DFT results

Within DFT (PBEsol), LaAcCs2Se4 (space group P2/m, #10) is found to have a cell volume (Z = 1) of 289.1 Å³.
V3BrCl2F6 (space group C2/m, #12) was studied in r²SCAN+U+rVV10, where its unit-cell volume equals 826.6 Å³, its number of atoms in the cell equals 48 and its volume per atom equals 17.22 Å³.
Within r2SCAN meta-GGA, Ru2WGe (space group P4/mmm, #123) is found to have a volume of the conventional unit cell (4 atoms) of 56.20 Å³ and a volume per atom of 14.05 Å³.
Within HSE06 hybrid DFT, PbHfS3 (space group R3m) is found to have a volume of the unit cell (hexagonal axes, 15 atoms) of 378.4 Å³ and a volume per atom of 25.23 Å³.